Computed values

crystal & symmetry & method & wavelength (dip in reflectance) [nm] & reflectance (dip in reflectance) [%] \\
\hline
cubic Ga1 Pt1 Ru1 Sc1 & F-43m & r2SCAN & 460 & 42 \\
cubic Sc1 Zr7 & Fm-3m & r2SCAN & 460 & 50 \\
cubic Ag1 Lu2 Os1 & Fm-3m & r2SCAN & 490 & 42 \\
cubic Ga1 Nd3 & Pm-3m & r2SCAN & 390 & 46 \\
tetragonal Co2 Si2 Y1 & I4/mmm & r2SCAN & 500 & 38 \\
La2Pt4InSi3 & P-4m2 & r2SCAN & 540 & 41 \\
trigonal La1 Pd2 Sc1 Si2 & P-3m1 & r2SCAN & 600 & 40 \\
Mg2GaAl2 & Cmmm & r2SCAN & 580 & 81 \\
ScMgPd & I4mm & r2SCAN & 400 & 36 \\
hexagonal Ni1 Te2 Y3 Zr3 & P-62m & r2SCAN & 520 & 39 \\
tetragonal In2 Mg1 Ti1 & P4/mmm & r2SCAN & 620 & 51 \\
tetragonal In2 Mg2 Ni1 & I4_1/amd & r2SCAN & 390 & 63 \\
V2MoAl & P4/mmm & r2SCAN & 690 & 54 \\
tetragonal Ag3 Ba1 Sr2 & P4/mmm & r2SCAN & 700 & 33 \\
orthorhombic Ag1 Zn3 & Imm2 & r2SCAN & 700 & 61 \\
Sr2YPd4Sb3 & P-4m2 & r2SCAN & 460 & 35 \\
rhombohedral Cu8 Mg1 Y3 & R3m & r2SCAN & 460 & 48 \\
orthorhombic Al2 Cu1 Y1 & Cmcm & r2SCAN & 600 & 42 \\
orthorhombic Nb5 Ta7 & Cmmm & r2SCAN & 570 & 43 \\
monoclinic Pd1 S4 Se2 Ta2 & C2/m & r2SCAN+rVV10 & 740 & 31 \\
hexagonal Al3 Ir2 Pd1 Y3 & P-62m & r2SCAN & 580 & 43 \\
cubic UB12 (uranium dodecaboride) & Fm-3m & r2SCAN & 630 & 39 \\
orthorhombic Ir1 Ni1 Rh1 Sc1 & Pmmm & r2SCAN & 600 & 55 \\
rhombohedral Ba1 Ge1 Pd2 & R-3m & r2SCAN & 630 & 46 \\